First-principles data

| formula | symmetry | system | method | remark | result |
|---|---|---|---|---|---|
| KTlWSe4 | P21/m | - | r²SCAN+rVV10 | - | convex hull distance ΔE_hull 43 meV atom⁻¹; atomization energy per atom 3.89 eV atom⁻¹; crystal density 5.69 g cm⁻³; spin-orbit-corrected formation energy per atom -0.654 eV atom⁻¹ |
| BiSbTe3 | P2/m | at 1 GPa | SCAN+rVV10 | - | volume per atom 32.3 Å³ per atom |
| scandium indium zirconium selenide (Sc₃In₃ZrSe₈) | R-3m | Ni replacing Zr, under the most favorable growth conditions for the defect | r²SCAN+rVV10 with HSE06 band edges | further charges may be stable | E_form (EF at midgap) 1.87 eV |
| Cu₂Zn₂Ga intermetallic | C2/m | - | r²SCAN | - | unscreened Drude ħω_p 8.55 eV; minimum unscreened plasma energy over polarizations 8.06 eV; first (lowest) plasmon energy 14.28 eV; LSPR quality factor −ε′/ε″ (λ = 633 nm) 0.93; solar absorptance of an opaque sample 22 %; VLT (10 nm film) 19 % |
| SbTeSe | C2/m | - | r²SCAN + spin-orbit coupling | The undoped crystal's own electrons and holes change the coefficient by 10 μV/K or more up to 10¹⁹ per cm³ at 300 K, up to 10²⁰ at 600 K and up to 10²⁰ at 900 K, and the second set's often at heavier doping and lower temperature too. Those values, of which some even have their sign reversed, hang on the overlap, and on giving electrons and holes the same relaxation time. r2SCAN can close a real gap. HSE06 gives these bands a gap of 0.21 eV | thermoelectric power of the undoped crystal along its lowest-resistivity direction at room temperature -72 μV/K; thermoelectric power of the undoped crystal along its lowest-resistivity direction at 600 K -88 μV/K; thermoelectric power of the undoped crystal along its lowest-resistivity direction at 900 K -119 μV/K; intrinsic Seebeck coefficient along the second most conductive axis at room temperature 152 μV/K; intrinsic Seebeck coefficient along the second most conductive axis at 600 K 161 μV/K; intrinsic Seebeck coefficient along the second most conductive axis at 900 K 135 μV/K |
| Ta₄WRh intermetallic | P4/mmm | - | r²SCAN | metallic, and in good metals electrons carry most of the heat | Pugh ratio (K/G) 3.24; vl 4.52 km/s; shear sound velocity 2.11 km/s; vm 2.38 km/s; θD 276 K; κ_min 0.74 W/mK |
| calcium iron platinum oxide (Ca₂FePtO₆) | C2/m | - | r²SCAN+U | - | elastic constant C11 260 GPa; elastic constant C12 119 GPa; elastic constant C13 155 GPa; elastic constant C22 255 GPa; elastic constant C23 112 GPa; elastic constant C33 279 GPa |
| La₂PtSn₃ intermetallic | Pmm2 | - | r²SCAN | - | n(La 5d) per atom summed over filled states 2.1; EF-referenced center of mass of the occupied La 5d partial DOS -2.30 eV; n(La 4f) per atom summed over filled states 0.2; EF-referenced center of mass of the occupied La 4f partial DOS -1.66 eV; n(Pt 5d) per atom summed over filled states 9.1; EF-referenced center of mass of the occupied Pt 5d partial DOS -3.42 eV |
| Bi₆YSb₄As₃ | R3 | - | r²SCAN+rVV10 | - | crystal density 8.05 g cm⁻³; energy above the lowest-energy combination of other phases 116 meV atom⁻¹; atomization energy per atom 3.02 eV atom⁻¹ |
| Zr5Pb3P | P63/mcm | neutral P vacancy, 36-atom cell | r²SCAN | - | average outward relaxation of the first-neighbor shell around the defect -0.017 Å; max. displacement of host atoms 0.188 Å |
| rubidium tin sulfide (Rb₂Sn₂S₃) | P2₁/c | temperature: 600, bands: hse06, carriers: holes, doping: 19 | strained cells' stresses (r²SCAN+rVV10) | - | longitudinal elastic stiffness given to AMSET 29 GPa |
| C54 TiSi2 | Fddd | Pd substituting for Si, 1 in 24 | GGA-PBEsol | - | electronic DOS in a window of about ±0.4 eV centered on the Fermi energy 0.455 states/eV per atom |
| BiBaBS₄ | C2/m | S vacancy, Wyckoff position 4i (0.34, 0, 0.95) | r²SCAN with HSE06 band edges | - | photoluminescence linewidth at room temperature for recombination of a valence-band hole with the defect in charge state -2 0.40 eV |
| Bi₃ScSb₂Te₉ | P3m1 | Pb replacing Bi (site 3 of 3), 1/9 substitution | LDA | doubtful: it includes the strain energy of another functional's geometry | ΔE_sub -0.11 eV |
| ZrAuGa intermetallic | F-43m | - | r²SCAN | - | K0 129 GPa |
| magnesium tin oxide (MgSn₂O₅) | Cmcm | Li replacing Mg, under the most favorable growth conditions for the defect | r²SCAN with HSE06 band edges | further charges may be stable | formation energy at the VBM for charge state +1 0.71 eV; formation energy at the VBM for charge state 0 1.64 eV; formation energy at the VBM for charge state -1 3.25 eV |
| Li6FeBr6Cl2 | I4/mmm | - | r²SCAN+U | - | magnetization M 0.00 μ_B/atom |
| In₃AgAs₂S₂ | P-4m2 | (112) surface, terminated by S (out of AsS) over In, As (out of AsS) and AgIn, from the bulk band edges | HSE | - | surface EA 5.32 eV |
| barium ruthenium zinc oxide (Ba₂RuZnO₆) | Fm-3m | -1% [111] uniaxial strain | HSE | not the ground state | magnetization M 0.20 μ_B/atom |
| Pt5Li | P4/mmm | on the lattice of Pt5Cu | OFR2 | - | electronic DOS in a window of about ±0.2 eV centered on the Fermi energy 1.337 states/eV per atom |
| PtC₁₀N₂H₈Cl₄ | P-1 | - | r²SCAN+rVV10 | - | main component Vzz of the EFG tensor at N -3.36 ×10²¹ V/m²; EFG asymmetry parameter η at the N site 0.21; unsigned quadrupole coupling constant (QCC) of N 1.66 MHz; highest ν_NQR(N) 1.33 MHz |
| weberite-type U₂Ba₂O₇ | - | (110) surface | r²SCAN | - | surface energy per unit area 0.85 J m-2 |
| PbK₂SeTe | P2₁/m | (010) surface, slab thickness = 9.0 Å | HSE | - | surface ionisation energy 4.11 eV |
| Ti3WNi2 | P4/mmm | - | r²SCAN | - | L* 78; CIELAB a* (+ red, − green) 3; yellowness (b*) 0.00; colour coordinate C* (CIELAB) 3 |
| lanthanum platinum telluride (La₆PtTe₂) | P-62m | - | r²SCAN+rVV10 | - | main component Vzz of the EFG tensor at Te -6.37 ×10²¹ V/m²; EFG asymmetry parameter η at the Te site 0.02 |
| Mg₁₀ZnIn₆ intermetallic | P-31m | - | r²SCAN | - | average QTAIM atomic volume of Mg 8.4 Å3; average QTAIM atomic volume of Zn 34.6 Å3; average QTAIM atomic volume of In 44.8 Å3 |
| La₃Ni₄Ga₄ intermetallic | I-43m | - | r²SCAN | - | first-neighbor distance r(Ni–Ga) 2.36 Å; first-neighbor distance r(La–Ga) 3.07 Å |
| IrSbS | Pbca | - | r²SCAN + spin-orbit coupling | - | spin-orbit-induced spin splitting in the valence band 0.00 meV; linear-in-k valence-band spin-splitting parameter 0.00 eV Å; energy separation of the spin-split conduction bands 0.00 meV; coefficient α of the linear-in-k spin splitting in the conduction band 0.00 eV Å |
| tantalum vanadium carbide (Ta₅VC₆) | C2/m | - | r²SCAN+rVV10 | - | magnetization M 0.00 μ_B/atom |
| barium ruthenium osmium oxide (Ba₄Ru₃OsO₁₂) | R-3m | - | r²SCAN | - | volume per atom 13.6 Å³ per atom |
| Al4P3Bi | I-42m | - | SOGGA11 | - | c33 103.7 GPa; c44 44.78 GPa; Voigt-Reuss-Hill Poisson ratio ν_VRH 0.303; longitudinal sound velocity vl (polycrystalline) 5.685 km/s; shear sound speed (polycrystalline) 3.021 km/s; Debye temperature from elastic wave velocities 355.1 K |
| tetragonal AgAuF₄ (100)/orthorhombic Ta₃N₅ (110) heterojunction | - | - | r²SCAN+rVV10 with HSE06 band edges | - | valence band offset of AgAuF₄ with respect to Ta₃N₅ -0.63 eV; conduction band offset of AgAuF₄ with respect to Ta₃N₅ -0.57 eV |